Compound; Space group; Method; Result
RbSbBrF3; No. 2; r²SCAN; "Vzz at the Rb nucleus -1.68 ×10²¹ V/m²; rubidium electric field gradient (EFG) asymmetry parameter 0.23; magnitude of e²qQ/h at the Rb site 5.43 MHz; position of the highest-frequency peak in the rubidium NQR spectrum 2.74 MHz; Vzz at the Sb nucleus -30.8 ×10²¹ V/m²; antimony electric field gradient (EFG) asymmetry parameter 0.26"
Zr-Zn-Al compound Zr2ZnAl2; No. 12; r²SCAN; "Vzz at the Zn nucleus 3.29 ×10²¹ V/m²; zinc electric field gradient (EFG) asymmetry parameter 0.40; magnitude of e²qQ/h at the Zn site 9.70 MHz; position of the highest-frequency peak in the zinc NQR spectrum 2.83 MHz"
Ca7TiN6 (calcium titanium nitride); No. 72; r²SCAN; "Vzz at the Ti nucleus 6.10 ×10²¹ V/m²; titanium electric field gradient (EFG) asymmetry parameter 0.01; magnitude of e²qQ/h at the Ti site 36.4 MHz; position of the highest-frequency peak in the titanium NQR spectrum 7.81 MHz"
Ni8GaSi2 (nickel gallium silicide); No. 12; r²SCAN; "Vzz at the Ga nucleus -4.51 ×10²¹ V/m²; gallium electric field gradient (EFG) asymmetry parameter 0.00; magnitude of e²qQ/h at the Ga site 18.7 MHz; position of the highest-frequency peak in the gallium NQR spectrum 9.33 MHz; Vzz at the Si nucleus 2.43 ×10²¹ V/m²; silicon electric field gradient (EFG) asymmetry parameter 0.61"
Pd6Ag2P (palladium silver phosphide); No. 225; r²SCAN; "Vzz at the Ag nucleus 0.00 ×10²¹ V/m²; Vzz at the P nucleus 0.00 ×10²¹ V/m²"
HfPoS; No. 156; r²SCAN+rVV10; "Vzz at the S nucleus -0.45 ×10²¹ V/m²; sulfur electric field gradient (EFG) asymmetry parameter 0.00; magnitude of e²qQ/h at the S site 0.758 MHz; position of the highest-frequency peak in the sulfur NQR spectrum 0.379 MHz"
CaRh4B4 (calcium rhodium boride); No. 86; r²SCAN; "Vzz at the B nucleus 1.40 ×10²¹ V/m²; boron electric field gradient (EFG) asymmetry parameter 0.57; magnitude of e²qQ/h at the B site 1.37 MHz; position of the highest-frequency peak in the boron NQR spectrum 0.723 MHz"
Ca2Pd5As2 (calcium palladium arsenide); No. 123; r²SCAN; "Vzz at the As nucleus 15.3 ×10²¹ V/m²; arsenic electric field gradient (EFG) asymmetry parameter 0.00; magnitude of e²qQ/h at the As site 115 MHz; position of the highest-frequency peak in the arsenic NQR spectrum 57.5 MHz"
CdMn3Br8 (cadmium manganese bromide); No. 166; r²SCAN+U+rVV10; "Vzz at the Cd nucleus 0.97 ×10²¹ V/m²; cadmium electric field gradient (EFG) asymmetry parameter 0.00; Vzz at the Mn nucleus 0.39 ×10²¹ V/m²; manganese electric field gradient (EFG) asymmetry parameter 0.87; magnitude of e²qQ/h at the Mn site 3.09 MHz; position of the highest-frequency peak in the manganese NQR spectrum 0.834 MHz"
MnV3Sb2(PO4)6; No. 1; r²SCAN+U; "Vzz at the Mn nucleus 4.69 ×10²¹ V/m²; manganese electric field gradient (EFG) asymmetry parameter 0.07; magnitude of e²qQ/h at the Mn site 37.4 MHz; position of the highest-frequency peak in the manganese NQR spectrum 11.2 MHz"
SnCl4·8H2O; No. 15; r²SCAN+rVV10; "Vzz at the Sn nucleus -2.79 ×10²¹ V/m²; tin electric field gradient (EFG) asymmetry parameter 0.57"
KY2CuS4 (potassium yttrium copper sulfide); No. 63; r²SCAN; "Vzz at the Cu nucleus -2.56 ×10²¹ V/m²; copper electric field gradient (EFG) asymmetry parameter 0.92; magnitude of e²qQ/h at the Cu site 13.6 MHz; position of the highest-frequency peak in the copper NQR spectrum 7.72 MHz"
K4U3TiS8; R-3m; r²SCAN+rVV10; "Vzz at the Ti nucleus 2.53 ×10²¹ V/m²; titanium electric field gradient (EFG) asymmetry parameter 0.00; magnitude of e²qQ/h at the Ti site 15.1 MHz; position of the highest-frequency peak in the titanium NQR spectrum 3.24 MHz"
PtTe2Br; C2/m; r²SCAN+rVV10; "Vzz at the Te nucleus 12.9 ×10²¹ V/m²; tellurium electric field gradient (EFG) asymmetry parameter 0.05; Vzz at the Br nucleus 17.7 ×10²¹ V/m²; bromine electric field gradient (EFG) asymmetry parameter 0.06; magnitude of e²qQ/h at the Br site 132 MHz; position of the highest-frequency peak in the bromine NQR spectrum 66.1 MHz"
Zn-Ga-Al compound Zn6GaAl12; No. 148; r²SCAN; "Vzz at the Zn nucleus 0.60 ×10²¹ V/m²; zinc electric field gradient (EFG) asymmetry parameter 0.78; magnitude of e²qQ/h at the Zn site 1.77 MHz; position of the highest-frequency peak in the zinc NQR spectrum 0.486 MHz; Vzz at the Ga nucleus -1.21 ×10²¹ V/m²; gallium electric field gradient (EFG) asymmetry parameter 0.00"
Ba3CaRhO6 (barium calcium rhodium oxide); No. 167; r²SCAN; "Vzz at the Ba nucleus -13.1 ×10²¹ V/m²; barium electric field gradient (EFG) asymmetry parameter 0.88; magnitude of e²qQ/h at the Ba site 74.8 MHz; position of the highest-frequency peak in the barium NQR spectrum 42.0 MHz; Vzz at the Ca nucleus -6.04 ×10²¹ V/m²; calcium electric field gradient (EFG) asymmetry parameter 0.06"